DFT results

Task: estimate the DFT (r2SCAN) result for hexagonal Y2Zn2Te [P-6m2].
Answer: Fermi-level DOS including spin-orbit effects 0.58 per eV per atom

Task: estimate the DFT (r2SCAN) result for hexagonal Mg3RuRh2Sn3 [P-62m].
Answer: Fermi-level DOS including spin-orbit effects 0.40 per eV per atom

Q: What does DFT (r2SCAN) give for UIr [Cmcm]?
A: The Fermi-level DOS including spin-orbit effects is 1.55 per eV per atom.

Task: estimate the DFT (r2SCAN) result for orthorhombic TaV2Rh [Ama2].
Answer: Fermi-level DOS including spin-orbit effects 0.52 per eV per atom and atomization energy per atom with SOC 5.84 eV/atom

Task: estimate the DFT (r2SCAN) result for cubic Ta6FeGa [Pm-3].
Answer: Fermi-level DOS including spin-orbit effects 0.77 per eV per atom

Q: What does DFT (r2SCAN) give for tetragonal AmMo2Si2C [P4/mmm]?
A: The Fermi-level DOS including spin-orbit effects is 0.57 per eV per atom.

Task: estimate the r²SCAN+rVV10 result for K3Pt2S4 [Cmcm].
Answer: Fermi-level DOS including spin-orbit effects 0.42 per eV per atom and atomization energy per atom with SOC 3.86 eV/atom

Q: What does DFT (r2SCAN) give for tetragonal Ba2Pd3GaSn4 [P-4m2]?
A: The Fermi-level DOS including spin-orbit effects is 0.43 per eV per atom.

Task: estimate the DFT (r2SCAN) result for Cu4Au3In [Pmma].
Answer: Fermi-level DOS including spin-orbit effects 0.29 per eV per atom

Q: What does DFT (r2SCAN) give for La3Rh4Sn4 [I-43m]?
A: The Fermi-level DOS including spin-orbit effects is 0.45 per eV per atom.

Q: What does DFT (r2SCAN) give for rhombohedral ScCr2HfS6 [R3]?
A: The Fermi-level DOS including spin-orbit effects is 0.34 per eV per atom and the atomization energy per atom with SOC is 4.93 eV/atom.

Q: What does DFT (r2SCAN) give for tetragonal Cs3HfF8 [I-42m]?
A: The Fermi-level DOS including spin-orbit effects is 0.86 per eV per atom.

Task: estimate the DFT (r2SCAN) result for monoclinic RhPd8Pt2 [C2/m].
Answer: Fermi-level DOS including spin-orbit effects 1.19 per eV per atom

Task: estimate the r²SCAN+rVV10 result for orthorhombic Ba2InSb2 [Cmc2_1].
Answer: Fermi-level DOS including spin-orbit effects 0.30 per eV per atom

Q: What does r²SCAN+rVV10 give for orthorhombic Y5Bi4Sb [Immm]?
A: The Fermi-level DOS including spin-orbit effects is 0.15 per eV per atom.

Q: What does DFT (r2SCAN) give for orthorhombic Ta2C (tantalum hemicarbide) [Pnnm]?
A: The Fermi-level DOS including spin-orbit effects is 0.19 per eV per atom and the atomization energy per atom with SOC is 8.21 eV/atom.
Measurements on Ta2C (hexagonal) find a cohesive energy of 8.58 eV per atom (atomization energy from thermochemical data at 298 K).

Q: What does DFT (r2SCAN) give for tetragonal WCrB2 [I-4m2]?
A: The Fermi-level DOS including spin-orbit effects is 0.27 per eV per atom and the atomization energy per atom with SOC is 6.26 eV/atom.

Task: estimate the r²SCAN+rVV10 result for monoclinic ordered InTe0.75Se0.25 [P2/c].
Answer: Fermi-level DOS including spin-orbit effects 0.47 per eV per atom

Task: estimate the DFT (r2SCAN) result for tetragonal VMoPt2 [P4/mmm].
Answer: Fermi-level DOS including spin-orbit effects 0.69 per eV per atom

Task: estimate the DFT (r2SCAN) result for cubic LiMgAuSn [F-43m].
Answer: Fermi-level DOS including spin-orbit effects 0.13 per eV per atom

Task: estimate the r²SCAN+rVV10 result for Y6BiAs3Se2 [C2/m].
Answer: Fermi-level DOS including spin-orbit effects 0.30 per eV per atom

Q: What does DFT (r2SCAN) give for Sm3Mn4Sn4 [Immm] (remark: 4f levels left out)?
A: The Fermi-level DOS including spin-orbit effects is 0.54 per eV per atom.

Task: estimate the DFT (r2SCAN) result for tetragonal Tl2Ba2Ca3Cu4O12 (Tl-2234) [I4/mmm].
Answer: Fermi-level DOS including spin-orbit effects 0.09 per eV per atom

Q: What does DFT (r2SCAN) give for tetragonal Ni7SnP2 [I4/mmm]?
A: The Fermi-level DOS including spin-orbit effects is 0.58 per eV per atom.

Q: What does DFT (r2SCAN) give for SrZrPd2Sb2 [P-3m1]?
A: The Fermi-level DOS including spin-orbit effects is 0.48 per eV per atom.

Task: estimate the DFT (r2SCAN) result for Y5AgAu4 [P4/mmm].
Answer: Fermi-level DOS including spin-orbit effects 0.48 per eV per atom

Task: estimate the DFT (r2SCAN) result for hexagonal CaAuP [P6_3/mmc].
Answer: Fermi-level DOS including spin-orbit effects 0.05 per eV per atom

Task: estimate the DFT (r2SCAN) result for monoclinic Au4Sn2Sb [P2_1/m].
Answer: Fermi-level DOS including spin-orbit effects 0.43 per eV per atom

Q: What does r²SCAN+rVV10 give for tetragonal Ca2AcSnN [P4/mmm]?
A: The Fermi-level DOS including spin-orbit effects is 0.02 per eV per atom.

Q: What does r²SCAN+rVV10 give for Hg2CdTe3 [Cc]?
A: The Fermi-level DOS including spin-orbit effects is 0.008 per eV per atom.

Q: What does r²SCAN+rVV10 give for trigonal TiTaTe4 [P-3m1]?
A: The Fermi-level DOS including spin-orbit effects is 0.62 per eV per atom.

Task: estimate the r²SCAN+rVV10 result for monoclinic Cs2Cu2AuBr6 [C2/m].
Answer: Fermi-level DOS including spin-orbit effects 0.20 per eV per atom